Calculated properties

* antifluorite Ag2Te: r²SCAN+rVV10, with independent particles 365 nm k value of the film 1.81, Re(ñ) of the film at 365 nm 3.37
* spinel Sc2ZnSe4(1 1 0) slab, half a plane of ScSe2 termination above ZnScSe2, from the bulk band edges: r²SCAN VBM depth below vacuum 5.94 eV
* V3O2F6 [P-1]: r²SCAN+U conduction-band density-of-states effective mass 8.0 m0, 300 K effective density of conduction-band states NC 5.7e+20 cm^-3, energy of the next same-spin conduction band above the lowest conduction band 0.19 eV, hole effective mass 14 m0, hole DOS mass mdh 8.9 m0, hole effective density of states (Nv) at 300 K 6.7e+20 cm^-3
* Al3V2(0 0 1) slab [P4132], 6.6 Å film: r²SCAN+D3(BJ)-ATM surface energy per unit area 2.04 J m⁻²
* Pt5B2 [C2/c]: r²SCAN crystal density 18.24 g/cc, ΔE vs. competing phases 72 meV/atom, cohesive energy 5.99 eV atom⁻¹, total density of states (TDOS) at EF 0.31 per eV per atom
* amorphous Ge2As3Se5, holes trapped by the film itself, mean over sites: HSE (remark: this method missed its lab check; a learned potential made the glass; only 3 of 6 sites gave a value) E_vert(+2→+1) referenced to the valence band maximum 0.93 eV, EC − Et, vertical transition +2 → +1 0.73 eV
* CoLuGe3 [I4mm]: GGA-PBEsol lowest zone-centre optic mode frequency (negative when imaginary) 77.84 cm^-1
* Mo2ZrHfSi2 [Cm]: PET-MAD-S 1.6 (machine-learned potential) (remark: without LO-TO splitting) top zone-centre optical mode 388 cm^-1
* Sn2GeSi(1 1 0) slab [I-42d], 4.3 Å film, hydrogen-capped: HISS calculated smallest direct gap 2.818 eV
* NiO2F2 [P-1], -2.4% uniaxial strain along [010]: r²SCAN+rVV10 ΔE vs. the undeformed cell 1.689 meV/atom, tension-positive uniaxial stress -2.087 GPa
* AlFe3Y2 [P63/mmc]: r²SCAN unscreened Drude plasma frequency ħω_p 2.02 eV, ħω of the lowest plasmon 15.09 eV, solar absorptance of an opaque sample 42 %, visible light transmittance of a 10 nm film 23 %, hyperbolic window width 0.00 eV, average interband dielectric loss factor ε″ over the 800–2500 nm band 39
* Fe6SrGe6 [P6/mmm]: r²SCAN L* (CIELAB colour) 76, a* coordinate in CIELAB color space -1, b* 0.00, CIELAB chroma 1
* NiCN2 [R-3m], -4.5% biaxial strain in the (0001) plane: PBEsol0 calculated band gap 3.35 eV
* Al5Co4Fe [P4/mmm]: r²SCAN modulus of elasticity in shear 122 GPa, E-modulus 294 GPa, Poisson coefficient 0.20, crystal density 6.10 g/cc, bulk modulus of elasticity 164 GPa, A^U 0.28
* TaAgO2F2 [P21/m]: r²SCAN effective mass of electrons at an angle of 10° to [10−1] 0.76 m0, effective electron mass in the b direction 0.90 m0, effective mass of electrons at an angle of 20° to [101] 1.2 m0
* MgNi2O4 [I41/amd]: r²SCAN+U bulk elastic modulus 168 GPa